First-principles data

Zr₅TaIr₂ (P4̄m2) / SevenNet-l3i5 (machine-learned potential) / second-order elastic constant C44 22.41 GPa / Voigt-Reuss-Hill Poisson ratio ν_VRH 0.421 / polycrystalline longitudinal elastic wave velocity v_l 3.972 km s⁻¹ / polycrystalline shear wave velocity 1.467 km s⁻¹ / θ_D from elastic constants 184.0 K
Sc₄C₃ (I4̄3d), (110) face, top layer half a plane of C, then C and Sc / r2SCAN meta-GGA / direction-averaged surface stress (tensile positive) -0.4 N/m
Mg₂Pt₉Au (P4/mmm) / r2SCAN meta-GGA / electronic DOS in a window of about ±0.4 eV centered on the Fermi energy 0.740 states/eV per atom / polycrystalline shear modulus in the Voigt-Reuss-Hill approximation 68.10 GPa / isotropic Young's modulus in the Voigt–Reuss–Hill (VRH) scheme 185.0 GPa / second-order elastic constant C11 283.1 GPa / second-order elastic constant C12 189.3 GPa / second-order elastic constant C13 180.9 GPa
C₈H₈BrNO₄S (P1̄) / r2SCAN+rVV10 / m_e* 5.00 m0